According to r²SCAN+U, Ba2Co2O5 [P4/mmm] has a net moment per formula unit of 0.00 μB.

According to r²SCAN+rVV10, Sr3Ge2O7 [I4/mmm] has a net moment of 0.00 μB/formula unit.

According to r²SCAN, MnFe3PdPt5 [Pmm2] (remark: not the ground state) has a net magnetic moment of 16.34 μB per formula unit.

According to r²SCANh, NaLiMn2Cl6 [R3] (remark: another spin order may be lower) has a total spin moment per formula unit of 10.0 μB.

At the r²SCAN+U level, LiMg2Mn3O8 [Cm] (remark: the magnetic order is undecided) shows a total spin moment of 10.00 μB per formula unit.

According to r²SCAN+rVV10, MnAsSeS3 [P-1] (remark: another spin order may be lower) has a total spin moment of 2.27 μB/formula unit.

According to N12, MnCd3Se4 [P-42m] has a total spin moment of 0.00 μB/formula unit.

At the GGA-PBE level, WV3Se6Te2 [P3m1] (remark: another spin order may be lower) shows a total magnetic moment of 2.73 μB per formula unit.

At the r²SCAN+rVV10 level, CoO2 [Pnnm] shows a net moment per formula unit of 1.00 μB.

According to r²SCAN, Ti3AsN [Cmcm] has a magnetic moment of 0.00 μB per formula unit.

At the r²SCAN level, TaVPd [P4/nmm] shows a total spin moment per formula unit of 0.00 μB.

At the GGA-PBEsol level, Ge2V2Te5 [P-3m1] (remark: another spin order may be lower) shows a net moment per formula unit of 4.11 μB.

At the r²SCAN level, CaSbF7 [Imma] shows a total spin moment per formula unit of 0.00 μB.

At the HSE level, Na2AlGeO3N [Pmn21] shows a magnetic moment of 0.00 μB per formula unit.

At the GGA-PBEsol level, CaSc2Se3 [Immm] shows a magnetic moment of 0.00 μB/formula unit.

At the N12 level, VIr2Te3Se3 [Cm] (remark: another spin order may be lower) shows a total magnetic moment per formula unit of 1.31 μB.

According to GGA-PBEsol, TaCrB2 [Amm2] has a total spin moment of 0.00 μB/formula unit.

According to GGA-PBE, Rb3Fe4Ge16 [I4/mmm] (remark: another spin order may be lower) has a net magnetic moment of 3.59 μB per formula unit.

According to r²SCAN, FeMn3Al2 [P4/mmm] (remark: doubtful: two programs disagree under PBEsol; another spin order may be lower) has a magnetic moment of 12.03 μB/formula unit.

At the r²SCAN+rVV10 level, In2Ge2TeSe [R3m] shows a magnetic moment of 0.00 μB/formula unit.

According to revPBE, Ni3Pd [Fm-3m] (remark: another spin order may be lower) has a total spin moment of 2.19 μB per formula unit.

At the r²SCAN+rVV10 level, Ca4GdO(BO3)3 [Cm] (remark: in its own antiferromagnetic order) shows a magnetic moment of 0.00 μB/formula unit.

According to r²SCAN, BeAl2GeN4 [I-4] has a total spin moment per formula unit of 0.00 μB.

According to r²SCAN, Y3AgN [Pm-3m] has a total spin moment per formula unit of 1.27 μB.